Simulation summary

We ran PBEsol+DMFT on Ti substituting for Hf (Ti_Hf) in tetragonal Pt9TaHf2 (P4/mmm, no. 123) (1 in 4) and found that its largest paramagnetic-state d-shell local moment at long times is 0.644 μB and its maximum instantaneous local moment of a d shell is 1.633 μB.
When an O–O defect pair (O_F–O_F) in cubic calcium difluoride (CaF2) (Fm-3m, no. 225) is calculated with HSE06 (remark: the host may rearrange around O_F(+2)), the complex binding energy (> 0 is attractive) for Fermi level at the host's own trapped hole's level is 2.94 eV.
When huntite-type neodymium gallium borate (at 300 K) is calculated with r2SCAN, the force from third-order IFCs as % of that from second-order IFCs at classical thermal displacements is 13, the four-phonon percentage of the total scattering rate of heat-carrying phonons is 16 and the percentage of lattice thermal conductivity from wave-like tunnelling is 10.
When tetragonal Ir4NbY2Si3 (P-4m2, no. 115) is calculated with r2SCAN, the real permittivity ε′ at 633 nm is 8.4 and the imaginary part of the relative permittivity at 633 nm is 15.
When vanadium substituting for Mg in tetragonal ZnMgTe2 (I-42d, no. 122) is calculated with r2SCAN+rVV10 with HSE06 band edges, the zero-phonon line for electron capture in charge state +1 is 1.75 eV, the relaxation energy for electron capture in charge state +1 is 0.28 eV, the average phonon energy ⟨ħω⟩ for electron trapping at a defect of charge +1 is 19 meV, the lower-bound estimate of the Huang–Rhys parameter S for electron trapping in charge state +1 is 15.1, the configuration-coordinate crossing-point barrier for electron capture by the +1 charge state is 1.93 eV and the vertical emission energy for radiative electron capture by the +1 state is 1.47 eV.
We ran r2SCAN with spin–orbit coupling on electrons in BaAlF5 (P212121) and found that its Seebeck coefficient S at T = 300 K and doping concentration 1e+18 cm⁻³ is -404 μV/K, its Seebeck coefficient S at T = 300 K and doping concentration 1e+19 cm⁻³ is -213 μV/K and its Seebeck coefficient S at T = 300 K and doping concentration 1e+20 cm⁻³ is -69 μV/K.
We ran r2SCAN on L12 YPt3 (Pm-3m) and found that its median phonon energy weighted by contribution to the resistivity at 77 K is 12 meV.
We ran r2SCAN+rVV10 and r2SCAN on monoclinic HgAg2GeTe3S (Cm, no. 8) (remark: signs depend on the cell's orientation) and found that its piezoelectric strain tensor component d31 is -9.9 pC/N, its piezoelectric strain tensor component d32 is -4.1 pC/N, its piezoelectric strain tensor component d33 is 12.2 pC/N and its piezoelectric strain tensor component d35 is -5.5 pC/N.
We ran HSE06 on orthorhombic La4Zn4Ge2InSn (Imm2, no. 44) and found that its D(E) averaged from about 0.4 eV below to about 0.4 eV above E_F is 0.595 states/eV per atom.
When MoRh2Ir (Amm2) is calculated with r2SCAN, the orbital-resolved DOS at E_F for Mo 4d (eV⁻¹ per Mo atom) is 0.69, the orbital-resolved DOS at E_F for Rh 4d (eV⁻¹ per Rh atom) is 0.76 and the orbital-resolved DOS at E_F for Ir 5d (eV⁻¹ per Ir atom) is 0.58.
We ran r2SCAN+rVV10 with HSE06 band edges on a film of monoclinic tantalum oxynitride (100) on rhombohedral iridium trifluoride (01-12) and found that its ΔE_v (TaON relative to IrF3) is -0.82 eV and its ΔE_c (TaON relative to IrF3) is -0.97 eV.
When Cs3Rh2O6 (R-3) is calculated with r2SCAN, the T_CW is 803 K.